r²SCAN gives C3 Mn4 Mo2 Zn3 (C2/c) a field gradient Vzz (Mo) of 5.31 ×10²¹ V/m², a field gradient's asymmetry (Mo) of 0.33, a quadrupole coupling size (Mo) of 2.83 MHz and a highest NQR line (Mo) of 0.831 MHz. r²SCAN gives Ge1 Ir5 Sc2 (Pbam) a field gradient Vzz (Sc) of -1.00 ×10²¹ V/m², a field gradient's asymmetry (Sc) of 0.19, a quadrupole coupling size (Sc) of 5.32 MHz, a highest NQR line (Sc) of 1.13 MHz, a field gradient Vzz (Ge) of -7.41 ×10²¹ V/m² and a field gradient's asymmetry (Ge) of 0.43. r²SCAN gives Gd1 P1 Pt1 (P$\bar{6}$m2) a field gradient Vzz (Gd) of -1.04 ×10²¹ V/m², a field gradient's asymmetry (Gd) of 0.00, a quadrupole coupling size (Gd) of 31.9 MHz, a highest NQR line (Gd) of 15.9 MHz, a field gradient Vzz (P) of -4.53 ×10²¹ V/m² and a field gradient's asymmetry (P) of 0.00. r²SCAN predicts that Ba1 In1 Pd1 Zn1 (R3m) has a field gradient Vzz (Ba) of -12.8 ×10²¹ V/m², a field gradient's asymmetry (Ba) of 0.00, a quadrupole coupling size (Ba) of 73.1 MHz, a highest NQR line (Ba) of 36.6 MHz, a field gradient Vzz (Pd) of 10.0 ×10²¹ V/m² and a field gradient's asymmetry (Pd) of 0.00. r²SCAN gives BaHf4(PO4)6 (R-3) a field gradient Vzz (Ba) of -22.2 ×10²¹ V/m², a field gradient's asymmetry (Ba) of 0.00, a quadrupole coupling size (Ba) of 127 MHz, a highest NQR line (Ba) of 63.5 MHz, a field gradient Vzz (P) of 0.80 ×10²¹ V/m² and a field gradient's asymmetry (P) of 0.83. r²SCAN gives Gd1 Ge1 Ni1 Si1 (Cmcm) a field gradient Vzz (Si) of -3.66 ×10²¹ V/m² and a field gradient's asymmetry (Si) of 0.15. r²SCAN gives Au2 Ta1 Zn1 (P4/mmm) a field gradient Vzz (Ta) of 14.3 ×10²¹ V/m², a field gradient's asymmetry (Ta) of 0.00, a quadrupole coupling size (Ta) of 1100 MHz, a highest NQR line (Ta) of 236 MHz, a field gradient Vzz (Zn) of -0.27 ×10²¹ V/m² and a field gradient's asymmetry (Zn) of 0.00. r²SCAN gives Au6 Ca2 In3 (Cmmm) a field gradient Vzz (Ca) of -1.66 ×10²¹ V/m², a field gradient's asymmetry (Ca) of 0.47, a quadrupole coupling size (Ca) of 1.64 MHz and a highest NQR line (Ca) of 0.343 MHz. r²SCAN+rVV10 gives Al1 Se1 (C2/m) a field gradient Vzz (Al) of -3.73 ×10²¹ V/m², a field gradient's asymmetry (Al) of 0.16, a quadrupole coupling size (Al) of 13.2 MHz, a highest NQR line (Al) of 3.94 MHz, a field gradient Vzz (Se) of -4.36 ×10²¹ V/m² and a field gradient's asymmetry (Se) of 0.58. r²SCAN predicts that Au3 La4 Rh1 (Pmm2) has a field gradient Vzz (Rh) of 10.7 ×10²¹ V/m² and a field gradient's asymmetry (Rh) of 0.82. r²SCAN+rVV10 predicts that C$_6$H$_4$CsNO$_3$ (P2$_1$/c) has a field gradient Vzz (Cs) of -6.96 ×10²¹ V/m², a field gradient's asymmetry (Cs) of 0.72, a quadrupole coupling size (Cs) of 0.577 MHz, a highest NQR line (Cs) of 0.117 MHz, a field gradient Vzz (N) of -3.62 ×10²¹ V/m² and a field gradient's asymmetry (N) of 0.79. r²SCAN+U predicts that Br6 Li1 Pb1 Pu1 (P$\bar{3}$1c) has a field gradient Vzz (Li) of -0.009 ×10²¹ V/m², a field gradient's asymmetry (Li) of 0.17, a quadrupole coupling size (Li) of 0.0085 MHz, a highest NQR line (Li) of 0.0043 MHz, a field gradient Vzz (Pb) of -0.60 ×10²¹ V/m² and a field gradient's asymmetry (Pb) of 0.27.